{"compound": "RuAlF6", "space_group": "R-3", "method": "r²SCAN", "stiffness coefficient c15 [GPa]": -15.8}
{"compound": "AlCsSe2", "space_group": "C2/c", "method": "r2SCAN+rVV10", "cell volume per atom [Å³ per atom]": 33.3}
{"compound": "Cs2SiP2", "space_group": "Ibam", "method": "HSE06", "calculated VBM–CBM gap [eV]": 2.03}
{"compound": "Fe6GeSi", "space_group": "P4/mmm", "system": "(101) surface, ending in half a plane of Fe over 2 Fe, 2 Fe and GeSi", "method": "r²SCAN", "E_vac − EF [eV]": 4.09}